Within r2SCAN+rVV10, C13H11Br2NO (space group P-1, #2) is found to have a mean atomic volume of 10.7 Å³ per atom.

Within DFT-r2SCAN, KAc(NH2)4 (space group C2/c, #15) is found to have an E_hull of 0.0 meV/atom, a cohesive energy per atom of 3.59 eV atom⁻¹, a theoretical density of 3.05 g/cc and a formation energy per atom including spin-orbit coupling of -0.570 eV atom⁻¹.

MgIn2Sn5 (space group Imm2) was studied in DFT-r2SCAN, where its plasma frequency ωp equals 7.30 eV, its Fermi-surface rms average of vF equals 10.4 ×10⁵ m/s, its ρλ equals 10.2 ×10⁻¹⁶ Ω m², its lowest plasma frequency ωp equals 7.25 eV, its largest principal plasma frequency equals 7.36 eV and its ρ0λ along the best axis equals 9.96 ×10⁻¹⁶ Ω m².

Within DFT-r2SCAN, CeAm2O6 (space group P-3m1, #164) is found to have a product of resistivity and electron mean free path along the least favourable axis of 273 ×10⁻¹⁶ Ω m² and a transport spin polarization Pt of 100 %.